Pd7In in I4/mmm by r2SCAN meta-GGA → shear modulus 41 GPa, Young's modulus 113 GPa
CaAg2AlS4 in I-42m by r2SCAN meta-GGA → energy of formation -1.03 eV/atom
CaNiIn in C2/m by r2SCAN meta-GGA → resistivity times mean free path along worst axis 29.1 ×10⁻¹⁶ Ω m²
Ag2ClBr in Fmm2, (110) surface, 8.1 Å film by DFT (PBEsol) → surface electron affinity 3.82 eV
ordered AgInSe1.5S0.5 in C2 by r²SCAN+rVV10 → shear modulus 13.0 GPa, Young's modulus 34.9 GPa, Poisson ratio 0.34, density 5.61 g/cm³, hydrostatic bulk modulus 34.0 GPa, universal anisotropy index 1.9
KCaGeBr5 in C2/c by r²SCAN+rVV10 → energy of formation -1.53 eV/atom
Sr4AsBiO in I4mm by optPBE-vdW → energy of formation -1.68 eV/atom
La4Ga2Si5 in P2/m by r2SCAN meta-GGA → computed band gap 0.00 eV
ordered TlGaS1.5Te0.5 in P3m1 by HLE17 → mean electron mass 0.20 m_e
LiCaYMg3N4 in Pc by r2SCAN meta-GGA → energy above competing phases 32 meV/atom
CaRuSi in P4/nmm by r2SCAN meta-GGA → plasma frequency 2.43 eV, rms Fermi velocity 3.73 ×10⁵ m/s, resistivity times mean free path 32.9 ×10⁻¹⁶ Ω m², lowest plasma frequency 1.45 eV, highest plasma frequency 2.79 eV, resistivity times mean free path along best axis 25.9 ×10⁻¹⁶ Ω m²
Rb2TlAg2Br7 in I4/mmm by r²SCAN+rVV10 → states at the Fermi level per eV per atom of its element (Tl 6s) 0.00, states at the Fermi level per eV per atom of its element (Tl 6p) 0.001, states at the Fermi level per eV per atom of its element (Ag 4d) 0.29, states at the Fermi level per eV per atom of its element (Br 4p) 0.21
Ag2HgSiSe4 in I-42m by r²SCANh → net moment 0.00 μB/atom
La5Sn2Bi in I4/mcm by r2SCAN meta-GGA → field gradient Vzz (Sn) 11.3 ×10²¹ V/m², field gradient's asymmetry (Sn) 0.91, field gradient Vzz (Bi) 0.18 ×10²¹ V/m², field gradient's asymmetry (Bi) 0.00, quadrupole coupling size (Bi) 1.80 MHz, highest NQR line (Bi) 0.299 MHz
C8H10FeO4 in P-1 by r²SCAN+rVV10 → elastic constant (C24) 1.6 GPa, elastic constant (C25) -0.2 GPa, elastic constant (C26) -2.9 GPa, elastic constant (C34) 0.8 GPa, elastic constant (C35) -8.6 GPa, elastic constant (C36) -1.4 GPa
Ca3N2 in C2/m by r2SCAN meta-GGA → shear modulus 35.0 GPa, Young's modulus 90.8 GPa, Poisson ratio 0.30, density 2.88 g/cm³, hydrostatic bulk modulus 74.7 GPa, universal anisotropy index 1.3; vs lab value: Ca3N2 (Ia-3): density = 2.63 g/cm³ (288 to 298 K)
HfO2 in P42/nmc, (100) surface, ending in HfO2 over HfO2, from the bulk band edges by r2SCAN meta-GGA → surface ionization energy 6.02 eV
Cs2PbF2I4 in I4/mmm by HSE06 hybrid DFT → volume 43.1 Å³/atom
CaGaSbO5 in C2/c by r2SCAN meta-GGA → electron Frohlich coupling 1.92, electron polaron binding 115 meV, electron polaron mass 0.52 m_e, hole Frohlich coupling 5.69, mean longitudinal polar phonon 59 meV
La2Si2O7(001) [P2_1/c]/SiSe2(110) [Ibam] interface by r²SCAN+rVV10 → shortest distance across 2.75 Å
Rb2(O2)Br2 in P-3m1 by r²SCAN+rVV10 → effective density of valence states at 300 K 1.9e+20 per cm³, distance to the next valence band of its spin 0.01 eV, distance to the valence top of the other spin 0.01 eV
MoSe3 in P2_1/c by DFT (PBEsol) → lowest optical phonon at the zone centre (negative if imaginary) 28.32 cm⁻¹
Cd5OS4 in I-4, (120)-oriented surface by r2SCAN meta-GGA → surface ionization energy 6.18 eV
Ca2AgO3 in C2/c by r2SCAN meta-GGA → net moment 0.00 μB/atom
BaCu2Si in P6_3/mmc, (10-10)-oriented surface, t_film = 3.6 Å by HSE06 hybrid DFT (remark: doubtful) → density of states within about 0.2 eV of the Fermi level 0.298 states/eV per atom
Ba2UCd2As4 in C2/m by r²SCAN+rVV10 → energy of formation -1.01 eV/atom
BaPd2In2 in P4/nmm by r2SCAN meta-GGA → nearest neighbours (Pd–In) 2.72 Å, nearest neighbours (Ba–Pd) 3.48 Å
diamond-cubic Ge in Fd-3m, interstitial Mo, in the growth that favours it most by r²SCAN with HSE06 band edges → formation energy with Fermi level at valence band top (charge +3) 4.59 eV, formation energy with Fermi level at valence band top (charge +2) 4.09 eV, formation energy with Fermi level at valence band top (charge +1) 4.05 eV, formation energy with Fermi level at valence band top (charge 0) 4.39 eV, formation energy with Fermi level at valence band top (charge -1) 5.35 eV
ScZr2Co in Pnma by r2SCAN meta-GGA → volume 20.2 Å³/atom
ThScCBi in P4/nmm by r2SCAN meta-GGA → computed band gap with spin-orbit coupling 0.00 eV
SrAgAu2Al in I-4m2 by r2SCAN meta-GGA → mean interband ε2 from 800 to 2500 nm 35
MgZnO2 in I41/amd, at 7.5 GPa by DFT (PBEsol) → volume 9.2 Å³/atom